Computed values

## Ag3 Ga8 Sr3 [#71]
r2SCAN meta-GGA results
E above hull: 29 meV atom⁻¹
cohesive energy per atom: 3.03 eV/atom
DOS(EF): 0.32 per eV per atom
band value of the electronic specific heat coefficient: 10.6 mJ/(mol K²)
density ρ: 6.50 g/cc

## Cr1 Pd3 Ti4 [#123], (110) facet, 4.1 Å thick film
PBEsol+DMFT results
electronic heat capacity coefficient: 45.952 mJ/(mol K²)

## melt-quenched amorphous SiC1.231N0.333 (2.506 g/cc)
r²SCAN+rVV10 results
remark: a learned potential made the glass
phonon contribution to the entropy at 300 K: 1.29 k_B per atom
zero point energy EZP: 108 meV atom⁻¹

## Ca4 N1 Sb1 Te1 [#63]
r²SCAN+rVV10 results
phonon entropy at 50 K: 23.8 J/(mol K)
phonon entropy at 100 K: 78.4 J/(mol K)
phonon entropy at 200 K: 167.3 J/(mol K)
phonon entropy at 298 K: 229.6 J/(mol K)
phonon entropy at 600 K: 345.8 J/(mol K)
phonon entropy at 1000 K: 434.0 J/(mol K)